Within r²SCAN, cubic YRh4In (F-43m) is found to have a shear modulus of 60.7 GPa, a Young's modulus of 163 GPa, a Poisson ratio of 0.34, a density of 10 g/cm³, a hydrostatic bulk modulus of 175 GPa and a universal anisotropy index of 0.35. cubic BiNiSe (P213) was studied in r²SCAN, where its shear modulus equals 46 GPa and its Young's modulus equals 119 GPa.